Simulation summary

CaTiPd2 [P4/mmm] by r2SCAN => E_hull 21 meV atom⁻¹, cohesive energy E_c 4.33 eV atom⁻¹, Fermi-level density of states 0.72 per eV per atom, unenhanced Sommerfeld coefficient γ 6.80 mJ/(mol K²), mass density 6.70 g/cm^3
InY3Te [P21/m, no. 11] by r²SCAN+rVV10 => E_hull 93 meV atom⁻¹, cohesive energy E_c 4.49 eV atom⁻¹, Fermi-level density of states 0.55 per eV per atom, unenhanced Sommerfeld coefficient γ 6.45 mJ/(mol K²), mass density 5.75 g/cm^3, formation energy with SOC -0.854 eV atom⁻¹
Au3Cu4Pd2 [C2/m, no. 12] by r2SCAN => E_hull 19 meV atom⁻¹, cohesive energy E_c 3.89 eV atom⁻¹, Fermi-level density of states 0.32 per eV per atom, unenhanced Sommerfeld coefficient γ 6.75 mJ/(mol K²), mass density 13.62 g/cm^3, formation energy with SOC -0.116 eV atom⁻¹
C14H12CdN8S2 [P-1] by r²SCAN+rVV10 => C_V,m at 50 K 107 J/(mol K), C_V,m at 100 K 200 J/(mol K), C_V,m at 200 K 311 J/(mol K), C_V,m at 298 K 400 J/(mol K), C_V,m at 600 K 607 J/(mol K), C_V,m at 1000 K 744 J/(mol K)